Simulation summary

Formula & Symmetry & Method & Result \\
\hline
Sc₂Si₄O₁₁ & P1̄, #2 & r²SCAN+rVV10 & cell volume V (17 atoms) 242.5 Å³ \\
FePdB2 & Pmn21 & revPBE & cell volume (Z = 2) 73.88 Å³ \\
Ta₄Rh₃ & P6/mmm, #191 & TPSS & cell volume V (Z = 1) 113.3 Å³; volume per atom 16.18 Å³ \\
TiAuB & P-3m1 & r²SCAN+rVV10 & cell volume V 77.40 Å³; number of formula units Z 2 \\
Ti₂Mo₅ & C2/m, #12 & HSE06 & cell volume (Z = 2) 216.4 Å³; volume per atom 15.46 Å³ \\
SrPtO3 & Pnma & r2SCAN & volume of the conventional unit cell (20 atoms) 279.0 Å³ \\
orthorhombic tin(II) tungstate & - & r²SCAN+U & unit-cell volume 330.2 Å³; number of formula units Z 4 \\
CaPtGaSn & Cmc21 & r2SCAN & cell volume V (Z = 4) 332.8 Å³; volume per atom 20.80 Å³ \\